DFT results

Calculations on Ta0.72Hf0.15Zr0.13O2.36 glass with r2SCAN+rVV10 (remark: a learned potential made the glass) yield a density of 7.59 g/cm³.